1. NbO₈Ti₃ (space group Cm, No. 8), nitrogen atom occupying an oxygen lattice site (site 3 of 8), 1 in every 24 substituted: HSE12s density of states within about 0.4 eV of the Fermi energy 0.212 states/eV per atom